Calculated properties

We ran r²SCAN+rVV10 with HSE06 band edges on interstitial H in CuHg2AlSe4 [I-4] (in the growth that favours it most) and found that its defect formation energy with EF halfway between the VBM and CBM is 1.22 eV.
When a substitutional I impurity at the Te site in NiAs-type magnesium telluride (in the growth that favours it most) is calculated with r²SCAN+rVV10 with HSE06 band edges, the defect formation energy with EF halfway between the VBM and CBM is -0.31 eV.
We ran r²SCAN with HSE06 band edges on a substitutional F impurity at the S site in InScY2S6 [R3, no. 146] (site 9b at 0.04 0.35 0.77, in the growth that favours it most) and found that its defect formation energy with EF halfway between the VBM and CBM is 0.43 eV.
We ran r²SCAN with HSE06 band edges on Ge on P's site in SrP3 [C2/m] (site 4i at 0.42 0 0.13, in the growth that favours it most) and found that its defect formation energy with EF halfway between the VBM and CBM is 0.45 eV.
When a substitutional Si impurity at the Ga site in strontium gallate (SrGa2O4) [P2_1/c, no. 14] (site 4e at 0.22 0.56 0.37, in the growth that favours it most) is calculated with r²SCAN with HSE06 band edges (remark: further charges may be stable), the defect formation energy with EF halfway between the VBM and CBM is -0.75 eV.
We ran r²SCAN+rVV10 with HSE06 band edges on a substitutional Mg impurity at the Ga site in AlGa3Sb4 [P-43m, no. 215] (in the growth that favours it most) and found that its defect formation energy with EF halfway between the VBM and CBM is 0.30 eV.
When a vacancy on the Sn sublattice in chalcopyrite zinc tin nitride [I-42d, no. 122] (in equilibrium with the phases into which the crystal would decompose) is calculated with r²SCAN with HSE06 band edges (remark: further charges may be stable), the defect formation energy with EF halfway between the VBM and CBM is 4.38 eV.
When a substitutional Ni impurity at the Ge site in GST124 (GeSb2Te4) [R3m, no. 160] (in the growth that favours it most) is calculated with r²SCAN+rVV10 with HSE06 band edges, the defect formation energy with EF halfway between the VBM and CBM is 1.04 eV.
We ran r²SCAN with HSE06 band edges on H at an interstitial site in GeAt4O12 [P-1, no. 2] (in equilibrium with the phases into which the crystal would decompose) and found that its defect formation energy with EF halfway between the VBM and CBM is 0.10 eV.
We ran r²SCAN with HSE06 band edges on a vacancy on the Li sublattice in TlLi5O4 [P4_2/nmc, no. 137] (site 4d at 0.25 0.25 0.15, in the growth that favours it most) (remark: further charges may be stable) and found that its defect formation energy with EF halfway between the VBM and CBM is 1.09 eV.
When a substitutional Ba impurity at the Au site in AuNa2Sb [Cmcm, no. 63] (in the growth that favours it most) is calculated with r²SCAN+rVV10 with HSE06 band edges (remark: further charges may be stable), the defect formation energy with EF halfway between the VBM and CBM is 2.11 eV.
We ran r²SCAN with HSE06 band edges on Be on Sn's site in chalcopyrite BeSnAs2 [I-42d] (in the growth that favours it most) (remark: further charges may be stable) and found that its defect formation energy with EF halfway between the VBM and CBM is 0.33 eV.